Simulation summary

| formula | theory | remark | theoretical insulator gap [eV] |
|---|---|---|---|
| a-Sc0.8Nb0.2O1.7/4H-SiC heterojunction | dielectric-dependent PBE0 | a learned potential made the glass | 5.573 |
| amorphous GaScO3 on 4H-SiC | dielectric-dependent PBE0 | a learned potential made the glass | 5.43 |
| a-LaYO3/4H-SiC heterojunction | dielectric-dependent PBE0 | a learned potential made the glass | 5.39 |
| a-Ta0.6La0.4O2.1/4H-SiC heterojunction | dielectric-dependent PBE0 | a learned potential made the glass | 5.87 |
| amorphous B0.6Ba0.4O1.3 on GaN | dielectric-dependent PBE0 | a learned potential made the glass | 6.935 |
| amorphous Nd2Zn2O5 on Si | dielectric-dependent PBE0 | a learned potential made the glass; this method failed its lab check; 4f levels left out | 4.320 |
| amorphous Nb0.6Si0.4O2.3 on GaN | dielectric-dependent PBE0 | a learned potential made the glass | 6.14 |
| a-Hf0.8Al0.2O1.9/monolayer WSe2 heterojunction | dielectric-dependent PBE0 | a learned potential made the glass; this method failed its lab check | 6.390 |
| a-Zr0.9Al0.1O1.95/Si heterojunction | dielectric-dependent PBE0 | a learned potential made the glass; this method failed its lab check | 5.645 |
| a-Al0.5In0.5O1.09N0.27/GaN heterojunction | dielectric-dependent PBE0 | a learned potential made the glass | 3.071 |
| amorphous Ta0.7Sm0.3O2.2 on 4H-SiC | dielectric-dependent PBE0 | a learned potential made the glass; 4f levels left out | 5.716 |
| a-Y0.7Ta0.3O1.8/GaN heterojunction | dielectric-dependent PBE0 | a learned potential made the glass | 5.874 |
| amorphous B0.9P0.1O1.6 on 4H-SiC | dielectric-dependent PBE0 | a learned potential made the glass | 10.513 |
| amorphous Ca0.6La0.4O1.2 on Si | dielectric-dependent PBE0 | a learned potential made the glass; this method failed its lab check | 4.683 |
| a-Ba2Ga2O5/4H-SiC heterojunction | dielectric-dependent PBE0 | a learned potential made the glass | 5.118 |
| amorphous Er2Si2O7 on 4H-SiC | dielectric-dependent PBE0 | a learned potential made the glass; 4f levels left out | 7.30 |